r2SCAN meta-GGA gives GaSc3Zn2 in P-3m1 a mean ε2 over 800–2500 nm (interband only, no Drude term) of 11.